Computed values

crystal & space group & case & theory & film n at 248 nm & imaginary refractive index k of the film at 248 nm \\
\hline
NbIrTi$_{6}$O$_{16}$ & C2/m, no. 12 & gap: HSE06, wavelength: 248, period: 100, width: 30, height: 150 & r²SCAN with the gap of HSE06, with independent particles & 2.92 & 1.32 \\
BaZrS3 & P63/mmc & gap: HSE06, wavelength: 248, period: 100, width: 30, height: 150 & r²SCAN+U with the gap of HSE06, with independent particles & 2.26 & 1.39 \\